{"formula": "PtAsP", "sg": "P213", "xc": "r²SCAN", "magnetic moment [μB/formula unit]": 0.00}
{"formula": "Ir3B2", "sg": "Fdd2", "xc": "GGA-PBEsol", "magnetic moment [μB per formula unit]": 0.00}
{"formula": "CuMn3O2F6", "sg": "#14", "xc": "r²SCAN", "remark": "another spin order may be lower", "magnetic moment [μB per formula unit]": 13.78}
{"formula": "barite-type BaCrO4", "xc": "r²SCAN", "total magnetic moment [μB/formula unit]": 0.00}
{"formula": "Ba2MnPuO6", "sg": "#225", "xc": "r2SCAN+U", "magnetic moment per formula unit [μB]": 7.0}
{"formula": "NaCdPO4", "sg": "#62", "xc": "r2SCAN+rVV10", "magnetic moment [μB per formula unit]": 0.00}
{"formula": "D019 TiAl3", "xc": "GGA-PBE", "total magnetic moment [μB/formula unit]": 0.00}
{"formula": "AgTeS2O8", "sg": "C2/m", "xc": "r2SCAN+rVV10", "magnetic moment [μB/formula unit]": 0.00}
{"formula": "Ca2PtRhO6", "sg": "#12", "xc": "r²SCAN", "magnetic moment [μB per formula unit]": 0.00}
{"formula": "Co2AlGe", "sg": "#225", "xc": "GGA-PBEsol", "net moment [μB/formula unit]": 1.15}
{"formula": "FeN", "sg": "#194", "xc": "DFT-LDA", "remark": "other calculations of this phase find no net moment", "magnetic moment [μB/formula unit]": 1.69}
{"formula": "TiPd12Ag3", "sg": "#123", "xc": "r²SCAN", "magnetic moment per formula unit [μB]": 0.61}
{"formula": "LuMnO3", "sg": "#185", "xc": "optB88-vdW", "magnetic moment [μB/formula unit]": 1.33}
{"formula": "La2TaON3", "sg": "#107", "xc": "GGA-PBEsol", "magnetic moment [μB per formula unit]": 0.00}
{"formula": "Na2CaTiO4", "sg": "I-42m", "xc": "r²SCAN", "net magnetic moment [μB per formula unit]": 0.00}
{"formula": "Cs2AgTaS4", "sg": "Fddd", "xc": "r²SCAN", "magnetic moment [μB/formula unit]": 0.00}
{"formula": "Mn2GeI6", "sg": "#162", "xc": "LDA+U", "remark": "not the ground state", "net magnetic moment [μB per formula unit]": 10.00}
{"formula": "WFe3Ir4", "sg": "#12", "xc": "r²SCAN", "net moment [μB/formula unit]": 3.1}
{"formula": "Mg2CoGa3", "sg": "#63", "xc": "r²SCAN", "remark": "the magnetic order is undecided", "total spin moment per formula unit [μB]": 0.00}
{"formula": "MnVCo6Al4", "sg": "I4/mmm", "xc": "TASK", "remark": "doubtful; another spin order may be lower", "total spin moment per formula unit [μB]": 6.57}
{"formula": "Cs4RhO4", "sg": "I4/m", "xc": "r2SCAN+rVV10", "total spin moment [μB per formula unit]": 0.00}
{"formula": "Ge2SiP4", "sg": "#121", "xc": "LAK", "total magnetic moment [μB/formula unit]": 0.00}
{"formula": "NaNb3O6F3", "sg": "#5", "xc": "r²SCAN", "magnetic moment per formula unit [μB]": 0.00}
{"formula": "Bi2TeO6", "sg": "P321", "xc": "r²SCAN", "total magnetic moment per formula unit [μB]": 0.00}
{"formula": "CsTi24Ta6Ga9C18O6", "sg": "#189", "xc": "r²SCAN", "remark": "the magnetic order is undecided", "total magnetic moment [μB per formula unit]": 1.31}
{"formula": "Ti2W3Tc", "sg": "P4/mmm", "xc": "GGA-PBEsol", "net moment per formula unit [μB]": 0.00}
{"formula": "NdFeNi3B", "sg": "#191", "xc": "r²SCAN", "remark": "4f moments left out", "net magnetic moment [μB per formula unit]": 0.00}
{"formula": "FeRh4", "sg": "#87", "xc": "SOGGA", "remark": "not the ground state", "magnetic moment per formula unit [μB]": 3.02}
{"formula": "PaN2", "sg": "#12", "xc": "GGA-PBEsol", "magnetic moment per formula unit [μB]": 0.00}
{"formula": "VCrRh", "sg": "#129", "xc": "r²SCAN", "total spin moment [μB per formula unit]": 0.00}
{"formula": "Ca16TiGe15N32", "sg": "#82", "xc": "r2SCANh", "total spin moment [μB/formula unit]": 0.00}
{"formula": "B2 ZrCo", "sg": "Pm-3m", "xc": "r2SCANh", "magnetic moment per formula unit [μB]": 1.0}